First-principles data

r²SCAN predicts that PtVO4 [I4_1md, #109] has a bulk modulus of 262 GPa.
r²SCAN predicts that Ca5NbN4F2 [Amm2, #38] has a bulk modulus of 71 GPa.
r²SCAN predicts that AgCuSc2O4 [P-6m2] has a bulk modulus of 143 GPa.
r²SCAN gives ZrGa2 [Cmmm] a bulk modulus of 109 GPa.
r2SCAN+U gives Mn6OF11 [C2, #5] a bulk modulus of 104 GPa.
r2SCAN+rVV10 predicts that Mg4Se3S [R3m] has a bulk modulus of 53 GPa.
r²SCAN predicts that Mn5Ni8Sn3 [R-3m, #166] has a bulk modulus of 149 GPa.
r²SCAN gives V2Sb [I4/mmm, #139] a bulk modulus of 89 GPa.
r²SCAN predicts that Sr5Mo2N7 [P-1] has a bulk modulus of 72 GPa.
r2SCAN+U gives β-Ni2As2O7 a bulk modulus of 134 GPa.
PET-MAD-S 1.6 (machine-learned potential) gives Al4GaSb5 [I-4, #82] a bulk modulus of 50 GPa.
r²SCAN predicts that MgNiIn2 [Cmcm, #63] has a bulk modulus of 77 GPa.
r2SCAN+rVV10 predicts that AgC6F5 [Cmcm, #63] has a bulk modulus of 20 GPa.
LDA predicts that Pb3CdS4 [C2/m, #12] has a bulk modulus of 69 GPa.
r²SCAN predicts that LaNiRu [Imma, #74] has a bulk modulus of 128 GPa.
rVV10 gives Ta4Si3GeS4 [I-42m, #121] a bulk modulus of 121 GPa.
r²SCAN predicts that YF3 [P-3c1, #165] has a bulk modulus of 137 GPa.
r²SCAN predicts that CrFe2Ni [I-4m2, #119] has a bulk modulus of 155 GPa.
r²SCAN predicts that TiNb2Ga4 [I4/mmm, #139] has a bulk modulus of 139 GPa.
r2SCAN+D4 predicts that Sb4S3 [R-3m, #166] has a bulk modulus of 32 GPa.
r²SCAN gives FeCo2Si3 [Cmmm, #65] a bulk modulus of 243 GPa.
r²SCAN gives Ca7Co8N8 [P-4m2, #115] a bulk modulus of 95 GPa.
r²SCAN predicts that Ta2Nb3Mo2 [R-3m, #166] has a bulk modulus of 207 GPa.
r²SCAN gives HfZr2Ir2PdAl3 [Amm2] a bulk modulus of 169 GPa.